Simulation summary

According to r2SCAN meta-GGA, the (001) facet of Zn3CuNi2 (space group P4/mmm, #123) (top layer Zn, then Ni, Zn and Ni) has a work function of 3.89 eV. At the r2SCAN meta-GGA level, the (111) facet of Rh4LaSr (space group F-43m, #216) (top layer Sr, then 3 Rh) shows a work function of 1.82 eV. According to r2SCAN meta-GGA, the (110) facet of Co7Hf2 (space group Fmmm, #69) has a work function of 4.35 eV. According to DFT (PBEsol), the (100) facet of IrRuBaGe2 (space group I-4m2, #119) (thickness t = 12.8 Å) has a work function of 3.83 eV. According to r2SCAN+rVV10, the (010) facet of WTaSi (space group Ima2, #46) (thickness t = 12.0 Å) has a work function of 3.97 eV. At the r2SCAN meta-GGA level, the (112) facet of Au2AgBa2 (space group C2/m, #12) shows a work function of 2.59 eV. At the r2SCAN meta-GGA level, the (114) facet of Al3Fe3Mn2 (space group Immm, #71) shows a work function of 4.54 eV. According to r2SCAN meta-GGA, the (101) facet of beryllium diphosphide (BeP2) (space group P41212, #92) (top layer BeP, then P) has a work function of 5.41 eV.